{"compound": "Na2CuSb2", "space_group": "C2/m", "method": "r2SCAN+rVV10", "Fermi-level DOS projected onto Cu 3d orbitals (per eV per Cu atom)": 0.17, "Fermi-level DOS projected onto Sb 5s orbitals (per eV per Sb atom)": 0.017, "Fermi-level DOS projected onto Sb 5p orbitals (per eV per Sb atom)": 0.56}
{"compound": "Y3NiSi3", "space_group": "C2/m", "method": "DFT (r2SCAN)", "Fermi-level DOS projected onto Y 4d orbitals (per eV per Y atom)": 0.80, "Fermi-level DOS projected onto Ni 3d orbitals (per eV per Ni atom)": 0.55, "Fermi-level DOS projected onto Si 3p orbitals (per eV per Si atom)": 0.27}
{"compound": "MgAg2Ga5", "space_group": "Pbam", "method": "DFT (r2SCAN)", "Fermi-level DOS projected onto Ag 4d orbitals (per eV per Ag atom)": 0.064, "Fermi-level DOS projected onto Ga 4s orbitals (per eV per Ga atom)": 0.12, "Fermi-level DOS projected onto Ga 4p orbitals (per eV per Ga atom)": 0.30}
{"compound": "PdGeIrO6", "space_group": "P-31c", "method": "DFT (r2SCAN)", "Fermi-level DOS projected onto Pd 4d orbitals (per eV per Pd atom)": 0.36, "Fermi-level DOS projected onto Ge 4s orbitals (per eV per Ge atom)": 0.045, "Fermi-level DOS projected onto Ge 4p orbitals (per eV per Ge atom)": 0.019, "Fermi-level DOS projected onto Ir 5d orbitals (per eV per Ir atom)": 0.99, "Fermi-level DOS projected onto O 2p orbitals (per eV per O atom)": 0.18}
{"compound": "LaMgCu2Ga2", "space_group": "P-3m1", "method": "DFT (r2SCAN)", "Fermi-level DOS projected onto La 5d orbitals (per eV per La atom)": 1.36, "Fermi-level DOS projected onto La 4f orbitals (per eV per La atom)": 0.080, "Fermi-level DOS projected onto Cu 3d orbitals (per eV per Cu atom)": 0.13, "Fermi-level DOS projected onto Ga 4s orbitals (per eV per Ga atom)": 0.029, "Fermi-level DOS projected onto Ga 4p orbitals (per eV per Ga atom)": 0.62}
{"compound": "Fe5Si3", "space_group": "Cmmm", "method": "DFT (r2SCAN)", "Fermi-level DOS projected onto Fe 3d orbitals (per eV per Fe atom)": 0.32, "Fermi-level DOS projected onto Si 3p orbitals (per eV per Si atom)": 0.048}
{"compound": "Mn2Ga2Sn", "space_group": "C2/m", "method": "DFT (r2SCAN)", "Fermi-level DOS projected onto Mn 3d orbitals (per eV per Mn atom)": 0.45, "Fermi-level DOS projected onto Ga 4s orbitals (per eV per Ga atom)": 0.050, "Fermi-level DOS projected onto Ga 4p orbitals (per eV per Ga atom)": 0.18, "Fermi-level DOS projected onto Sn 5s orbitals (per eV per Sn atom)": 0.033, "Fermi-level DOS projected onto Sn 5p orbitals (per eV per Sn atom)": 0.19}
{"compound": "Ca3Au2Ge", "space_group": "Cmmm", "method": "DFT (r2SCAN)", "Fermi-level DOS projected onto Ca 3d orbitals (per eV per Ca atom)": 0.34, "Fermi-level DOS projected onto Au 5d orbitals (per eV per Au atom)": 0.041, "Fermi-level DOS projected onto Ge 4s orbitals (per eV per Ge atom)": 0.021, "Fermi-level DOS projected onto Ge 4p orbitals (per eV per Ge atom)": 0.51}
{"compound": "LaRhCuZn", "space_group": "R3m", "method": "DFT (r2SCAN)", "Fermi-level DOS projected onto La 5d orbitals (per eV per La atom)": 0.62, "Fermi-level DOS projected onto La 4f orbitals (per eV per La atom)": 0.070, "Fermi-level DOS projected onto Rh 4d orbitals (per eV per Rh atom)": 0.37, "Fermi-level DOS projected onto Cu 3d orbitals (per eV per Cu atom)": 0.084, "Fermi-level DOS projected onto Zn 3d orbitals (per eV per Zn atom)": 0.015}
{"compound": "Mg2Cu3Ge", "space_group": "P63/mmc", "method": "DFT (r2SCAN)", "Fermi-level DOS projected onto Cu 3d orbitals (per eV per Cu atom)": 0.067, "Fermi-level DOS projected onto Ge 4s orbitals (per eV per Ge atom)": 0.018, "Fermi-level DOS projected onto Ge 4p orbitals (per eV per Ge atom)": 0.40}
{"compound": "PdPtZn4", "space_group": "C2/m", "method": "DFT (r2SCAN)", "Fermi-level DOS projected onto Pd 4d orbitals (per eV per Pd atom)": 0.15, "Fermi-level DOS projected onto Pt 5d orbitals (per eV per Pt atom)": 0.18, "Fermi-level DOS projected onto Zn 3d orbitals (per eV per Zn atom)": 0.007}
{"compound": "La2IrTe", "space_group": "R-3m", "method": "r2SCAN+rVV10", "Fermi-level DOS projected onto La 5d orbitals (per eV per La atom)": 0.80, "Fermi-level DOS projected onto La 4f orbitals (per eV per La atom)": 0.072, "Fermi-level DOS projected onto Ir 5d orbitals (per eV per Ir atom)": 0.082, "Fermi-level DOS projected onto Te 5s orbitals (per eV per Te atom)": 0.014, "Fermi-level DOS projected onto Te 5p orbitals (per eV per Te atom)": 0.16}